Computed values

- Rb3PbCu2F9 in P-3m1: hybrid DFT (HSE06) max abs(m) in Cu atomic spheres 0.85 μ_B
- monoclinic Cs2Pa3O8 (cesium protactinium oxide) in C2/m, No. 12: hybrid DFT (HSE06) max abs(m) in Pa atomic spheres 0.64 μ_B
- monoclinic RaCrF6 (radium chromium fluoride) in C2/m, No. 12: hybrid DFT (HSE06) max abs(m) in Cr atomic spheres 1.63 μ_B
- monoclinic Cu1 H1 Li1 O5 S1 in P21/m, No. 11: hybrid DFT (HSE06) max abs(m) in Cu atomic spheres 0.77 μ_B
- monoclinic Br1 Cl8 Pa2 in C2/m, No. 12: hybrid DFT (HSE06) max abs(m) in Pa atomic spheres 0.42 μ_B
- triclinic Mn3 Ni2 O24 P6 Ti1 in P1, No. 1: hybrid DFT (HSE06) max abs(m) in Mn atomic spheres 3.30 μ_B, max abs(m) in Ni atomic spheres 1.76 μ_B
- monoclinic U6O11 (uranium oxide) in Cm, No. 8: hybrid DFT (HSE06) max abs(m) in U atomic spheres 2.04 μ_B
- monoclinic Fe1 Ge2 O6 Zn1 in P21/c, No. 14: hybrid DFT (HSE06) max abs(m) in Fe atomic spheres 3.46 μ_B
- orthorhombic Ca1 Mn3 O12 Sr3 Ti1 in Pma2, No. 28: hybrid DFT (HSE06) max abs(m) in Mn atomic spheres 2.56 μ_B
- triclinic RbAg2ThCl8 (rubidium silver thorium chloride) in P-1, No. 2: hybrid DFT (HSE06) max abs(m) in Ag atomic spheres 0.15 μ_B
- orthorhombic KFeF4 (potassium iron fluoride) in Cmcm, No. 63: hybrid DFT (HSE06) max abs(m) in Fe atomic spheres 4.07 μ_B, max abs(m) in F atomic spheres 0.11 μ_B
- C6H12CuN6O10 in P-1: hybrid DFT (HSE06) max abs(m) in Cu atomic spheres 0.78 μ_B
- NaPbIn2Br6 in R3: hybrid DFT (HSE06) max abs(m) in In atomic spheres 0.31 μ_B
- cubic Ag3Zn4F12 (silver zinc fluoride) in Im-3, No. 204: hybrid DFT (HSE06) max abs(m) in Ag atomic spheres 0.23 μ_B
- triclinic TiCl3 (titanium chloride) in P-1, No. 2: hybrid DFT (HSE06) max abs(m) in Ti atomic spheres 0.81 μ_B
- monoclinic NiGa2MoO6 (nickel gallium molybdenum oxide) in C2/c, No. 15: hybrid DFT (HSE06) max abs(m) in Ni atomic spheres 1.71 μ_B, max abs(m) in Mo atomic spheres 1.09 μ_B